Q: What does PET-MAD-S 1.6 (machine-learned potential) give for Al6P4SbAs [Cm]?
A: The unit-cell volume (Z = 2) is 534.1 Å³.

Task: estimate the HSE06+D3 result for ZrTeS4 [P2/m].
Answer: unit cell volume (6 atoms) 145.0 Å³

Q: What does mBEEF give for HfZrTiN3 [P3m1]?
A: The unit cell volume is 65.61 Å³ and the number of atoms in the cell is 6.

Task: estimate the PBEsol+D3 result for ZnCd2Te3 [Pm].
Answer: unit cell volume (12 atoms) 377.9 Å³ and volume per atom 31.49 Å³

Task: estimate the r2SCAN+rVV10 result for PtTl2I6 [P2_1/c].
Answer: volume of the conventional unit cell 647.8 Å³, number of formula units Z 2 and volume per atom 35.99 Å³

Task: estimate the r2SCAN result for In4Mg3Sr2 [Cmce].
Answer: cell volume V 1002 Å³ and number of formula units Z 4

Task: estimate the PET-MAD-S 1.6+D3(BJ) (machine-learned potential) result for HgFI [P-4m2].
Answer: unit cell volume 160.2 Å³ and number of atoms in the cell 6

Q: What does SG4 give for Mg5PdZn [P4/mmm]?
A: The unit cell volume (Z = 1) is 138.7 Å³ and the volume per atom is 19.82 Å³.